DFT results

SrMo₂O₄(AsO₄)₂ in P2₁/c, electron transport / HSE06 + spin-orbit coupling / Seebeck coefficient at 600 K and a carrier concentration of 1e+18 cm⁻³ -758 uV/K / Seebeck coefficient at 600 K and a carrier concentration of 1e+19 cm⁻³ -559 uV/K / Seebeck coefficient at 600 K and a carrier concentration of 1e+20 cm⁻³ -362 uV/K / Seebeck coefficient at 600 K and a carrier concentration of 1e+21 cm⁻³ -174 uV/K
NdZn5 in P6/mmm / r2SCAN / electrical resistivity along the a axis at 300 K 32 μΩ·cm / c-axis resistivity at 300 K 20 μΩ·cm
Zr₂MnFe₃ intermetallic in P6₃/mmc, (213̄0) surface / r2SCAN / surface energy σ 2.37 J m⁻²
silver tungstate in Pnn2 / PBE / formation energy -1.25 eV per atom; vs measured: Ag2WO4 (phase not stated): formation enthalpy -221.2 kcal/mol (298 K)
titanium tantalum germanide (Ti₄Ta₂Ge₅) in Ibam / r2SCAN / reflectivity for light of wavelength 450 nm 47 % / reflectivity for light of wavelength 550 nm 52 % / reflectivity for light of wavelength 633 nm 52 % / reflectivity for light of wavelength 650 nm 52 %
Cu₂In₂Te₃S in C2, V_Cu center, in the growth that favours it most / r²SCAN+rVV10 with HSE06 band edges / formation energy with the Fermi level at midgap 0.03 eV
scandium gallium niobium oxide (ScGaNb₂O₈) in P1̄ / HSE06+BSE / electron–hole binding energy of the lowest direct excitonic state 0.499 eV / lowest bright exciton energy 4.434 eV / BSE refractive index at 589 nm 2.331
La₃Pd₂Sn₃ intermetallic in Cmcm / r2SCAN / EFG tensor eigenvalue Vzz for Pd 6.37 ×10²¹ V/m² / quadrupole asymmetry parameter for palladium 0.03 / Pd NQCC (absolute value) 102 MHz / highest Pd NQR frequency 30.5 MHz
calcium gallate in Pbcm / r2SCAN / energy above hull (E_hull) 77 meV/atom / atomisation energy per atom 5.11 eV per atom / theoretical density 4.91 g cm⁻³
scandium indium sulfide (Sc₃InS) in Pm3̄m / WC / calculated energy gap 0.00 eV
cobalt nickel arsenide (Co₆NiAs₄) in P6̄m2 / r2SCAN / DOS at EF 0.44 per eV per atom
Ca₄Ga₂Sn₅ intermetallic in P2/m / r2SCAN / DOS at EF with SOC 0.27 per eV per atom
scheelite scandium vanadate, Scᵢ center / HSE06 / ε(+3/+2) − Ev 1.64 eV / Ec − ε(+3/+2) 2.34 eV / ε(+2/0) − Ev 2.45 eV / Ec − ε(+2/0) 1.53 eV
ZrMn2Al5 in I4/mmm / r2SCAN / imaginary dielectric function ε2 (interband only) at 3 eV 16 / imaginary dielectric function ε2 (interband only) at 5 eV 12
C₃H₃KN₁₀O₂ in P1̄ / r²SCAN+rVV10 / hole effective mass at 10° from [111̄] 2.7 m_0 / hole effective mass at 31° from [111] 5.1 m_0 / hole effective mass at 2° from [11̄0] 6.8 m_0
NiCuGa₂ intermetallic in I4̄m2 / PET-OMat-S (machine-learned potential) / average volume per atom 13.1 Å³/atom
ThAsS in P4/nmm / r2SCAN / modulus of rigidity (G) 53 GPa / modulus of elasticity 136 GPa
MoRh₂ intermetallic in Pnma, (0 0 1) surface, 8.2 Å film / PBEsol / surface energy σ 3.20 J m⁻²
C₁₉H₁₅N₃O₂ in P1̄ / r²SCAN+rVV10 / average volume per atom 9.4 Å³/atom
Ba3Pd3In in Cmcm, (100) surface, ending in Ba3Pd3In over Ba3Pd3In / r2SCAN / surface energy σ 0.67 J m⁻²
Sr2Cu12Zn5 in R-3m / r2SCAN / imaginary dielectric function ε2 (interband only) at 3 eV 6.8 / imaginary dielectric function ε2 (interband only) at 5 eV 4.4
YbCoGa₅ intermetallic in P4/mmm / r2SCAN / r.m.s. amplitude of thermal vibration of Yb along the c-axis at T = 298 K 0.067 Å / u_rms,⊥c(Yb, 298 K) 0.065 Å / r.m.s. amplitude of thermal vibration of Co along the c-axis at T = 298 K 0.076 Å / u_rms,⊥c(Co, 298 K) 0.068 Å / r.m.s. amplitude of thermal vibration of Ga along the c-axis at T = 298 K 0.085 Å / u_rms,⊥c(Ga, 298 K) 0.091 Å
ordered Sc₀.₂₅Ga₀.₇₅N in Cm, Ga_N center, site 2a at 0.31 0 0.3, in the growth that favours it most / r²SCAN with HSE06 band edges (remark: further charges may be stable) / formation energy with the Fermi level at midgap 3.84 eV
CuGa₃As₂Te₂ in P4̄m2 / r²SCAN+rVV10 / average volume per atom 24.7 Å³/atom
cesium thallium vanadium iodide (Cs₃Tl₃VI₈) in R3̄m / r²SCAN+U+rVV10 / net magnetization 0.00 μB per atom
FeRhGa₂ intermetallic in P4/mmm / r²SCAN + spin-orbit coupling / Rh orbital magnetic moment (spin quantization axis along c) 0.005 μB
Mg₃Ir₃ZnGa₂ intermetallic in P6̄2m, Pt_Ir center, 1 in 9 / r2SCAN / N(E) within ~0.4 eV of EF 0.281 states/eV per atom
cesium rubidium gold arsenide (CsRbAuAs) in Ama2 / r²SCAN+rVV10 / energy above hull (E_hull) 7 meV/atom / atomisation energy per atom 2.72 eV per atom / theoretical density 6.03 g cm⁻³ / heat of formation with spin-orbit effects included -0.592 eV per atom
MgAsP in C222, +2.25% shear strain between [001] and [010] / r2SCAN / strong-absorption onset (α = 10 μm⁻¹) 2.360 eV / R at 589 nm 33.18 % / index of refraction at 589 nm 3.709 / 589 nm extinction coefficient 0.161 / index of refraction at 193 nm 1.588 / 193 nm extinction coefficient 2.541
TaRu5 in Cmmm / MACE-MPA-0 (machine-learned potential) / minimum optical phonon frequency ω_min at the Γ point (imaginary modes negative) 81.55 cm^-1
Zn0.25Mg0.75S0.8125Se0.1875/Ge on Ge(110) / HSE06 + spin-orbit coupling / valence-band offset (first layer minus the second layer) -2.73 eV / calculated energy gap of the first layer 3.78 eV / calculated energy gap of the second layer 0.716 eV
alpha-MoSi2 in I4/mmm, at 300 K / r2SCAN (remark: metallic, and in good metals electrons carry most of the heat; the lattice part leaves out scattering by electrons, so may be too high) / electronic contribution to the thermal conductivity at 300 K (Wiedemann–Franz law) 50 W/(m·K) / κph 40 W/(m·K) / κL (isotopically pure) 54 W/(m·K) / polycrystalline lattice thermal conductivity (100 nm grain size) 25 W/(m·K) / phonon thermal diffusivity Dph 15 mm²/s / heat capacity at constant volume (Cv) 2.62 MJ/(m³ K) / Cv-weighted anharmonic phonon linewidth as % of frequency 0.25; vs measured: thermal conductivity 49 W/(m K) (tetragonal)